- In1 N1: PBEsol on HSE06 bands+SOC isotropically averaged electron mobility μ_e at room temperature 4946 cm²/(V s), basal-plane electron mobility at room temperature 5189 cm²/(V s), electron mobility (∥ c, 300 K) 4459 cm²/(V s), orientation-averaged mobility of holes at room temperature 51.42 cm²/(V s), in-plane (ab) hole mobility at room temperature 56.30 cm²/(V s), μ_h (∥ c, 300 K) 41.67 cm²/(V s); vs experimental value: electron mobility = 3100 cm²/(V s) (300 K, Hall mobility, relatively pure samples), electron mobility = 3300 cm²/(V s), electron mobility = 3200 cm²/(V s) (wurtzite), hole mobility = 30 cm²/(V s) (wurtzite, 300 K)